γ-MgH2 by WC → volume of the conventional unit cell (12 atoms) 118.8 Å³
Al4AuCuHf6 (space group I4/mmm, no. 139) by r2SCAN+rVV10 → volume of the conventional unit cell (24 atoms) 435.0 Å³
W3V2Ta (space group Cmmm, no. 65) by SevenNet-l3i5 (machine-learned potential) → volume of the conventional unit cell (12 atoms) 188.1 Å³
MgCoF4 (space group Cmmm) by PBEsol → volume of the conventional unit cell (12 atoms) 135.4 Å³
Cd2Be4Se3Te3 (space group P3m1) by PBEsol → volume of the conventional unit cell (12 atoms) 277.0 Å³
corundum-type In2O3 (space group R-3c, no. 167) by r2SCAN+U → volume of the conventional unit cell (hexagonal axes) 382.5 Å³, number of formula units Z 6
ZrPdSi (space group Pnma) by r2SCAN → volume of the conventional unit cell (Z = 4) 196.9 Å³
AgLaSb2 (space group P4/nmm, no. 129) by PBEsol → volume of the conventional unit cell (Z = 2) 204.1 Å³